Within r²SCAN, the (010) facet of gallium antimonate [Cmmm] (O termination above GaSbO2) is found to have an outward relaxation of surface O atoms relative to the slab center of 0.05 Å. Pm-3m SrTiO3(110) on Pnnm CaBr2(010) was studied in r2SCAN+rVV10 with HSE06 band edges, where its valence band lineup (SrTiO3 measured from CaBr2) equals -0.284 eV and its conduction band lineup (SrTiO3 measured from CaBr2) equals -2.83 eV. Within r2SCAN+rVV10 with the RPA's correction, a neutral vacancy on the Zn sublattice (V_{Zn}) in Sn2Zn2SbAs3 [C2] is found to have a RPA-corrected zinc vacancy formation energy of 1.98 eV. Within PBEsol+DMFT at 600 K with a fixed double counting, paramagnetic, Pd3Co2 [I4/mmm] (double counting: fixed, kelvin: 600) is found to have an Eg (DMFT, paramagnetic) of 0.0 eV, a maximum single-axis long-lived local moment of the paramagnetic phase from DMFT of 1.90 μ_B and a largest DMFT instantaneous on-site magnetic moment (z component) of 1.99 μ_B. Within r2SCAN+rVV10, PuCa2SrTe4 [P2/m] is found to have a μ_Pu of 5.44 μ_B. Within r2SCAN+rVV10, C11H9FN2O2 [P-1] is found to have an energy separation ΔE to the next valence band of 0.01 eV. Within r²SCAN, Ce2Co15Ga2 [R-3m] is found to have a NN Co–Co separation of 2.38 Å, a first-neighbor distance r(Co–Ga) of 2.53 Å and a first-neighbor distance r(Ce–Co) of 2.86 Å. TiIrRuAl6 [P4mm] was studied in PET-OMat-S (machine-learned potential), where its lowest zone-center optical phonon frequency (negative if imaginary) equals 88.29 cm^-1. Within r2SCAN+rVV10, C5H9NO5Rh [P-1] is found to have a m*h (15° off [101]) of 48 m_e. Within r²SCAN, Au2BaP4 [Fddd] is found to have a vibrational contribution to the free energy at 50 K of 36 meV/atom, a vibrational contribution to the free energy at 100 K of 31 meV/atom, a vibrational contribution to the free energy at 200 K of 9 meV/atom, a vibrational contribution to the free energy at 298 K of -23 meV/atom, a vibrational contribution to the free energy at 600 K of -162 meV/atom and a vibrational contribution to the free energy at 1000 K of -404 meV/atom. InPdRhTi [I-4m2] was studied in r²SCAN, where its shear modulus equals 54.7 GPa, its Young's modulus E equals 149 GPa, its Poisson ratio equals 0.36, its density equals 9.76 g/cm³, its bulk modulus (K) equals 176 GPa and its universal anisotropic index equals 3.3. Within r²SCAN, TlZnSm [P63/mmc] is found to have a worst-axis resistivity scaling figure of merit ρ0 × λ of 46.7 ×10⁻¹⁶ Ω m².